Calculated properties

Compound; Symmetry; Theory; Result
TiNiGe; Pnma; MACE-MPA-0 (machine-learned potential); "volume of the conventional unit cell 169.4 Å³; number of atoms in the cell 12; volume per atom 14.12 Å³"
TiZr₃Sb₅; P6₃/mcm; r2SCAN; unit cell volume (18 atoms) 407.5 Å³
rock-salt YN; Fm-3m; r2SCAN; conventional cell volume (Z = 4) 117.4 Å³
Ga₃AlAg₄Te₈; Cm; PET-OMat-S (machine-learned potential); conventional cell volume (32 atoms) 1026 Å³
Zn₃Cu; Pnma; r2SCAN; "unit-cell volume 211.0 Å³; number of atoms in the cell 16"
C15 Ni₂Yb; -; r2SCAN; "conventional cell volume 355.7 Å³; number of formula units Z 8"
GaLaO₃; Imma; PBEsol; conventional cell volume (Z = 4) 234.2 Å³
Li₆CS; P6̄m2; PBEsol; "unit cell volume 98.83 Å³; number of formula units Z 1"
In₂B₄As₃Bi₃; P3m1; r2SCAN; cell volume V (12 atoms) 264.5 Å³
Ir₆VTi₅; Immm; PBEsol; "unit cell volume (24 atoms) 345.6 Å³; volume per atom 14.40 Å³"
Pt₂YGe; P6₃/mmc; r2SCAN; "conventional cell volume (8 atoms) 149.0 Å³; volume per atom 18.63 Å³"
KGaGeO4; P31c; r2SCAN; "conventional cell volume 221.1 Å³; number of formula units Z 2"
Hf2TaWNi2Si6; Cm; PBEsol; "cell volume V (24 atoms) 353.3 Å³; volume per atom 14.72 Å³"
RuNi₆Ca₃B₂; R3̄m; r2SCAN; "unit cell volume (hexagonal axes, Z = 3) 485.3 Å³; volume per atom 13.48 Å³"
NiY₂Si₃; Fddd; r2SCAN; "unit cell volume (Z = 16) 1772 Å³; volume per atom 18.46 Å³"
Al₄CdO₇; C2/c; PET-OMAD-S (machine-learned potential); unit cell volume (Z = 4) 587.5 Å³
Zr₄CN; P2/c; PBE; "unit cell volume 203.5 Å³; number of formula units Z 2"
HgTi; P4/nmm; PET-MAD-S 1.6 (machine-learned potential); conventional cell volume (Z = 2) 75.48 Å³
CoHf₂N₂; I4/mmm; r2SCAN; cell volume V (Z = 2) 115.7 Å³
Sn₄TeSSe₆; Cm; PBE+D3(BJ); "volume of the unit cell 620.1 Å³; number of atoms in the cell 24"
Zr₂RuN₃; P3̄m1; LAK; "unit cell volume 69.34 Å³; number of atoms in the cell 6"
ilmenite-type ZnTiO3; R-3; rigid-ion Morse (force field); unit-cell volume (hexagonal axes, Z = 6) 310.7 Å³
YRbOSe; Pmm2; r2SCAN; "unit cell volume 121.3 Å³; number of formula units Z 1"
PbPdGe₇As; P3m1; r2SCAN+rVV10; "unit cell volume 228.4 Å³; number of atoms in the cell 10"